{"formula": "tetragonal KNaPdH₄", "sg": "I4̄m2", "xc": "r2SCAN", "convex hull distance ΔE_hull [meV atom⁻¹]": 29, "E_coh [eV/atom]": 2.50, "volumetric mass density [g/cm3]": 2.55}